Computed values

Compound	Space group	Functional	Remark	Relaxation-time-normalized electrical conductivity of the undoped crystal at 600 K [×10¹⁸ per Ω m s]	Relaxation-time-normalized electrical conductivity of the undoped crystal at 900 K [×10¹⁸ per Ω m s]
rhombohedral CdGa<sub>4</sub>As<sub>4</sub>S	R3m	r2SCAN+SOC	The undoped crystal's own electrons and holes change the coefficient by 10 μV/K or more up to 10¹⁸ per cm³ at 900 K, and the second set's often at heavier doping and lower temperature too. Those values hang on the gap, and on giving electrons and holes the same relaxation time. r2SCAN usually makes a gap too narrow. HSE06 gives these bands a gap of 1.17 eV	0.0014	0.032